r²SCAN predicts that VRhIrZn (space group F-43m) has a magnitude of the V spin magnetic moment with spin-orbit coupling of 0.65 Bohr magnetons, a magnitude of the Rh spin magnetic moment with spin-orbit coupling of 0.31 Bohr magnetons and a total spin moment (SOC included) of 1.01 μB per formula unit.